ScAlN2 in P4/nmm, #129, +2.4% biaxial strain in the (001) plane, other dimensions held by HSE03 → theoretical smallest direct gap 1.125 eV
Ta3Ni2Zn in Fd-3m, #227 by DFT-PBE → volume 14.9 Å³/atom
TiMoCu2 in P-6m2, #187 by DFT (r2SCAN) → density of states within about 0.2 eV of the Fermi level 0.903 states/eV per atom, Drude plasma energy (mean over directions) 5.264 eV, Drude plasma energy (in the basal plane) 5.534 eV, Drude plasma energy (along c) 4.680 eV, resistivity times mean free path, ρλ (mean over directions) 7.952 10⁻¹⁶ Ω m², resistivity times mean free path, ρλ (in the basal plane) 7.116 10⁻¹⁶ Ω m²
Ruddlesden-Popper Sr2TiO4, -0.5% uniaxial strain along [001] by rigid-ion Morse (force field) → energy relative to the unstrained cell 0.162 meV/atom, uniaxial stress, positive in tension -0.752 GPa
CsCl-type CaPd by r²SCAN, from the optical spectrum → plasma energy of the free electrons 4.81 eV
CaO2 in Cmce, #64 by DFT (r2SCAN) → bulk modulus 96 GPa
AgAlSeS in P3m1, #156 by DFT (r2SCAN) → theoretical band gap 1.68 eV
Mo2Os7C in P-6m2 by DFT (r2SCAN) → density 18.95 g/cm³, energy above competing phases 82 meV/atom, cohesive energy 7.55 eV/atom, states at Fermi level 0.56 per eV per atom
SrSn4Te5 in I4/m, #87 by r²SCAN+rVV10 → volume 33.0 Å³/atom
BaSr5O6 in P4/mmm, #123 by DFT (r2SCAN) → volume 17.9 Å³/atom
Lu7HfCu8Si8 in P-3m1, #164 by DFT (r2SCAN) → theoretical band gap 0.00 eV
BaYMn2O5 in P4/mmm, double counting: following, kelvin: 600 by PBEsol+DMFT at 600 K, paramagnetic → paramagnet's gap by DMFT 0.0 eV, paramagnet's largest lasting local moment along one axis by DMFT 4.3 μB, largest instantaneous local moment along one axis by DMFT 4.36 μB